DFT results

| Crystal | Symmetry | Functional | Result |
|---|---|---|---|
| Rb3PrTb2Te6 | C2/m, monoclinic | r2SCAN+rVV10 shifted to the HSE06 gap | RI (λ = 589 nm, ⊥ ab plane) 2.58; refractive index at 589 nm for light polarized along b 2.88; index of refraction along a at a wavelength of 589 nm 2.88 |
| Ir3Ge2 | Cmcm | r2SCAN | crystal density 16.09 g/cm3; energy relative to competing phases 82 meV atom⁻¹; cohesive energy 6.01 eV/atom; electronic density of states at the Fermi level N(E_F) 0.30 per eV per atom |
| UCo4B4 | P42/nmc | r2SCAN | volume-normalized absorption cross section of a small nanosphere in water (400–700 nm) 12 μm²/μm³; volume-normalized absorption cross section of a small nanosphere in water (700–1350 nm) 3.8 μm²/μm³ |
| In5Se6 | C2/m | r2SCAN+rVV10 | DOS at the Fermi level 0.21 per eV per atom |